DFT results

Compound & Space group & Case & Theory & Remark & Result \\
\hline
Be2SnGeP4 & P2221 & - & r2SCAN & - & κ$_{L}$ along the highest-κ direction at 300 K (r2SCAN, BTE) 37.57 W m-1 K-1; r2SCAN isotope effect P = (κ$_{pure}$ − κ$_{nat}$)/κ$_{nat}$ on the lattice thermal conductivity at 300 K 18.1 % \\
monoclinic PbCu$_{2}$Te$_{2}$O$_{6}$Cl$_{2}$ & P2$_{1}$, no. 4 & - & r2SCAN & - & Te–O nearest-neighbor distance 1.88 Å; Cu–O nearest-neighbor distance 1.92 Å; Cu–Cl nearest-neighbor distance 2.30 Å; Pb–O nearest-neighbor distance 2.47 Å \\
orthorhombic Ga$_{3}$Cu$_{3}$Ti$_{2}$ & Pmmm, no. 47 & - & r2SCAN & - & imaginary part of the interband dielectric function at 3 eV 14; imaginary part of the interband dielectric function at 5 eV 12 \\
monoclinic RuAcLa$_{3}$ & C2/m, no. 12 & - & r2SCAN & - & calculated band-gap energy 0.00 eV \\
dufrénoysite (Pb$_{2}$As$_{2}$S$_{5}$) & - & - & r2SCAN & - & mean net atomic charge of Pb from Bader analysis 1.12 e; mean net atomic charge of As from Bader analysis 0.86 e; mean net atomic charge of S from Bader analysis -0.79 e \\
PtGe(001) [Pnma]/MgO(100) [Fm-3m] & - & - & r2SCAN+rVV10 & this method failed a lab check: work of separation & interface separation energy 0.591 J/m^2 \\
tetragonal Pt$_{8}$Co & I4/mmm, no. 139 & -0.75% biaxial strain parallel to (001) & PBEsol & - & min. optical phonon freq. at Γ (imag. as negative) 91.66 cm⁻¹ \\
monoclinic AuSrSi$_{2}$ & P2$_{1}$/m, no. 11 & - & r2SCAN & - & Si–Si nearest-neighbor distance 2.39 Å; Au–Si nearest-neighbor distance 2.50 Å; Sr–Au nearest-neighbor distance 3.23 Å \\
triclinic C$_{10}$H$_{12}$CdN$_{4}$O$_{4}$ & P-1, no. 2 & electron transport & HSE06 with spin–orbit coupling & - & S at carrier concentration 1e+18 cm⁻³ and T = 300 K -644 uV/K; S at carrier concentration 1e+19 cm⁻³ and T = 300 K -446 uV/K; S at carrier concentration 1e+20 cm⁻³ and T = 300 K -251 uV/K; S at carrier concentration 1e+21 cm⁻³ and T = 300 K -74 uV/K \\
CaThSi2O7 & C2 & - & r2SCAN & - & m$_{h}$* (∥ b) 3.3 m0; m$_{h}$* (8° from c*) 4.8 m0; hole eff. mass (8° from a) 5.9 m0 \\
monoclinic C$_{17}$H$_{13}$ClO$_{2}$ & P2$_{1}$, no. 4 & - & r2SCAN+rVV10 & - & m$_{h}$* (3° from a*) 2.7 m0; m$_{h}$* (∥ b) 5.0 m0; hole effective mass at 3 degrees from the crystallographic c direction 20 m0 \\
orthorhombic Co$_{2}$Y$_{5}$Te$_{2}$ & Cmcm, no. 63 & - & r2SCAN+rVV10 & - & density of states at the Fermi energy 0.65 per eV per atom \\
hexagonal MoBaSe$_{3}$ & P6$_{3}$/mmc, no. 194 & - & LDA & - & near-E$_{F}$ spin polarization 56.02 %; largest atomic spin magnetic moment 1.051 μB \\
Ta2V0.5Co0.5O6 & P42/mnm & random alloy & r2SCAN+U & - & mean magnitude of m$_{s}$(Co) inside atomic spheres 2.63 μB; mean magnitude of m$_{s}$(V) inside atomic spheres 2.14 μB \\
monoclinic PdMn$_{2}$O$_{6}$ & C2/m, no. 12 & - & HSE06 & - & calculated 1L band gap 3.63 eV \\
ScCuAu2 & Pmmn & - & r2SCAN & - & small-sphere absorption in water over the 400–700 nm range 22 μm²/μm³; small-sphere absorption in water over the 700–1350 nm range 5.0 μm²/μm³ \\
rhombohedral NiBi$_{2}$PbO$_{6}$ & R3, no. 146 & - & r2SCAN+U & - & average Bader volume of Pb 14.1 Å3; average Bader volume of Bi 18.7 Å3; average Bader volume of Ni 9.4 Å3; average Bader volume of O 13.0 Å3 \\
rhombohedral Bi$_{2}$Se$_{2}$S & R3m, no. 160 & N-on-Se substitution, position 3a, x/a = 0, y/b = 0, z/c = 0.39 & r2SCAN+rVV10 with HSE06 band edges & further charges may be stable & trap level E$_{t}$ − E$_{v}$ (+/-) 0.02 eV; trap depth E$_{c}$ − E$_{t}$ (+/-) 1.09 eV \\
orthorhombic Zn$_{2}$HgS$_{3}$ & Fdd2, no. 43 & - & r2SCAN & - & calculated band-gap energy 1.46 eV \\
hexagonal FeMnLa$_{3}$S$_{7}$ & P6$_{3}$, no. 173 & T = 600 K & r2SCAN & - & lattice thermal conductivity 0.95 W m-1 K-1; monoisotopic lattice thermal conductivity 0.95 W m-1 K-1; lattice thermal conductivity at a grain size of 100 nm 0.81 W m-1 K-1; phonon thermal diffusivity 0.53 mm²/s; constant-volume heat capacity 1.77 MJ/(m³ K); anharmonic phonon line width in % of frequency (heat-capacity-weighted average) 6.1 \\
tetragonal Ag$_{2}$SrP$_{4}$O$_{12}$ & P4/nbm, no. 125 & - & r2SCAN & - & in-plane electron effective mass m*$_{ab}$ 0.52 m0; effective electron mass in the c direction 0.47 m0 \\
hexagonal SnGaZr$_{4}$N$_{2}$ & P-6m2, no. 187 & neutral Zr-on-Ga antisite defect, 32-atom simulation cell & r2SCAN & - & mean outward NN displacement Δr around the defect 0.035 Å; maximum host-atom displacement Δr$_{max}$ 0.153 Å \\
trigonal Cu$_{2}$Mg$_{2}$Sr$_{3}$Sb$_{4}$ & P-3m1, no. 164 & - & r2SCAN with spin–orbit coupling & The undoped crystal's own electrons and holes change the coefficient by 10 μV/K or more up to 10¹⁸ per cm³ at 600 K and up to 10¹⁹ at 900 K, and the second set's often at heavier doping and lower temperature too. Those values hang on the gap, and on giving electrons and holes the same relaxation time. r2SCAN usually makes a gap too narrow. HSE06 gives these bands a gap of 0.60 eV & Seebeck coefficient S (undoped, DOS scattering, 300 K) 574 uV/K; Seebeck coefficient S (undoped, DOS scattering, 600 K) 297 uV/K; Seebeck coefficient S (undoped, DOS scattering, 900 K) 206 uV/K \\
tetragonal Al$_{2}$Ca$_{3}$O$_{6}$ & I4/mmm, no. 139 & p-type carriers & r2SCAN with spin–orbit coupling & - & S at carrier concentration 1e+18 cm⁻³ and T = 900 K 670 uV/K; S at carrier concentration 1e+19 cm⁻³ and T = 900 K 472 uV/K; S at carrier concentration 1e+20 cm⁻³ and T = 900 K 277 uV/K; S at carrier concentration 1e+21 cm⁻³ and T = 900 K 114 uV/K \\
orthorhombic Ag$_{3}$Zr$_{2}$Ge & Pmm2, no. 25 & - & MACE-MPA-0 (machine-learned potential) & - & bulk elastic modulus 98 GPa \\
SrBiSe2F & P4/nmm & - & r2SCAN shifted to the HSE06 gap with spin–orbit coupling & - & ordinary refractive index at 589 nm 2.69; refractive index along the c axis at 589 nm 2.91 \\
orthorhombic MnSrBr$_{4}$ & Cccm, no. 66 & - & r2SCAN+U+rVV10 & - & E$_{f}$ -1.77 eV per atom \\
chalcopyrite-type FeAgS$_{2}$ & - & - & HSE06 & - & electronic dielectric constant 8.09; refractive index (RI) 2.84; n$_{max}$ − n$_{min}$ 0.026; reflectivity below the band gap 0.230; α$_{el}$ 13.9 Å³ per formula unit \\
tetragonal Zn$_{2}$MoTi$_{5}$ & I4/mmm, no. 139 & - & r2SCAN & - & cell volume per atom 16.0 Å³/atom \\
Fe$_{4}$N(111) [Pm-3m]/Al$_{2}$O$_{3}$(01-12) [R-3c] & - & - & r2SCAN+rVV10 with HSE06 band edges & this method failed a lab check: a barrier's change between two metals on one substrate & φ$_{Bn}$ 3.73 eV; φ$_{Bp}$ 4.47 eV \\
Bi$_{3}$Au/a-HfO$_{2}$ interface & - & - & r2SCAN with HSE06 band edges & a learned potential made the glass; doubtful & φ$_{Bp}$ 3.52 eV \\
tetragonal Al$_{2}$Rh$_{2}$Mg & P4/mbm, no. 127 & - & r2SCAN & - & resistivity–mean free path product along the worst axis 17.5 ×10⁻¹⁶ Ω m² \\